At the r2SCAN level, the praseodymium erbium sulfide PrEr3S6 (space group P2_1/m, No. 11) shows a bulk modulus of 80 GPa.
According to MS-B86bl, CdZn2Se2S (space group Cc, No. 9) (remark: doubtful: it includes the strain energy of another functional's geometry) has an energy of mixing from CdZn2Se3 and CdZn2S3 in the Cc structure of 1.100 meV/atom.